First-principles data

[PET-OMat-S (machine-learned potential)] tetragonal AgNi4Ca2As3 (P-4m2, No. 115): unit cell volume (10 atoms) = 168.1 Å³
[r2SCAN+rVV10] CsTcO2F4 (Cm): unit cell volume (16 atoms) = 276.8 Å³
[vdW-DF-cx] MgMoO4 (Cmcm): cell volume (Z = 4) = 318.1 Å³
[DFT (r2SCAN)] TiNb2 (P-3m1): unit cell volume (3 atoms) = 53.04 Å³
[DFT (LDA)] tetragonal AuH4WNTe4 (I-4, No. 82): conventional cell volume (22 atoms) = 428.7 Å³
[DFT (PBE)] monoclinic Zr7HfSi8 (C2, No. 5): volume of the conventional unit cell = 564.3 Å³, number of formula units Z = 2
[DFT (r2SCAN)] rhombohedral Bi2PdSrO6 (R3, No. 146): unit cell volume (hexagonal axes, 30 atoms) = 450.2 Å³
[r2SCAN+rVV10] Rb2LaNpSe4 (P2/m): cell volume V (Z = 1) = 262.6 Å³
[SevenNet-l3i5 (machine-learned potential)] eta-AuSn4 (Ccce): unit cell volume (20 atoms) = 526.7 Å³, volume per atom = 26.33 Å³
[DFT (PBEsol)] TaNb (Cmmm): unit cell volume = 70.39 Å³, number of atoms in the cell = 4
[DFT (PBEsol)] tetragonal ZrSrO3 (I4/mcm, No. 140): unit cell volume = 273.3 Å³, number of atoms in the cell = 20
[DFT (r2SCAN)] EuIr3P (I4/mmm): unit cell volume (Z = 4) = 339.8 Å³, volume per atom = 16.99 Å³